{"formula": "Al2NiPt", "sg": "I-4m2", "case": "V_Ni[0] defect, 36-atom cell, μi = μi(pure element)", "xc": "PET-OMat-S (machine-learned potential)", "formation enthalpy [eV]": 1.2}
{"formula": "Nb10Si6C", "sg": "P-31m", "case": "V_Nb[0] defect (site 2 of 3), 34-atom cell, μi = μi(pure element)", "xc": "r²SCAN+D3(BJ)", "formation enthalpy [eV]": 2.1}